Computed values

monoclinic BeCuGaSe₃ (beryllium copper gallium selenide) (#9), -0.5% (001) biaxial strain / HSE / maximum first-shell bond length around beryllium: 2.275 angstrom / relative change in the (001) interplanar spacing: 0.188 %